First-principles data

1. stannite Cu2CdSnSe4 in I-42m, Pd substituting for Cu, 1 in 8: HSE (remark: doubtful) total spin moment m_s of the cell 1 μB, highest spin magnetic moment among all atomic sites 0.430 μB
2. FeRhBe2 in Fm-3m, double counting: fixed, bands: pbesol, kelvin: 600: PBEsol+DMFT at 600 K with a fixed double counting magnetic-ion share of the DMFT DOS at the gap edge where that share is smaller (0 if gapless or if a wide band sets the gap) 0.00 %
3. rutile niobium dioxide in No. 136: Meep, on r2SCAN image contrast of the mask's dense lines 96.3 %, two-pitch best-focus delta of the mask 7.1 nm
4. SrYAgSSe2 in No. 63: GGA-PBEsol harmonic average of the effective mass of holes over crystal directions 0.371 mₑ, G_Hill 30.22 GPa, isotropic Young's modulus in the Voigt–Reuss–Hill (VRH) scheme 76.76 GPa, isotropic Poisson ratio (VRH) 0.270, longitudinal wave velocity of the polycrystalline aggregate 4.146 km/s
5. BaTcO4Br in No. 12: r2SCAN+rVV10 E above hull 55 meV/atom, cohesive energy per atom 5.17 eV atom⁻¹, crystal density 3.89 g cm⁻³
6. Ba4PtLi in No. 12: PET-OMat-S (machine-learned potential) formation enthalpy -0.2 eV atom⁻¹
7. F-43m InAs(110) on Cc Cu2SiSe3(010): r2SCAN+rVV10 with HSE06 band edges valence band offset ΔE_v (positive if lower in Cu2SiSe3) 0.00195 eV, conduction band offset ΔE_c (positive if lower in Cu2SiSe3) -1.12 eV
8. TaSb2 in C2/m: r²SCAN L* (CIELAB colour) 75, CIE 1976 a* coordinate 1, b* coordinate in CIELAB colour space -1, chroma C* 2